{"compound": "scheelite-type LiBiF4(112) slab", "method": "r2SCAN meta-GGA", "surface energy γ [J/m²]": 0.5}